First-principles data

Calculations on Zn2GaO2N (space group Cmc2_1, No. 36) with r2SCAN meta-GGA yield a calculated EP at the smallest direct gap of 1.75 eV.

With r²SCAN+U, we obtain for alpha-tin tungstate a calculated EP at the smallest direct gap of 0.04 eV, a calculated optical absorption edge minus bandgap of 0.59 eV, a Δn at 589 nm of 0.477 and an index of refraction n for 589 nm light of 3.06.

Calculations on Be5Te3Se2 (space group C2) (gap: HSE06, wavelength: 292, thickness: 500) with r2SCAN meta-GGA yield a calculated EP at the smallest direct gap of 0.02 eV.

With r2SCAN meta-GGA, we obtain for Cs2IrOCl5 (space group Cmcm, No. 63) (gap: HSE06, wavelength: 589, thickness: 500) a calculated EP at the smallest direct gap of 0.00 eV.

With r²SCAN+D4, we obtain for Sb2Te2S (space group R-3m, No. 166) a calculated EP at the smallest direct gap of 1.05 eV.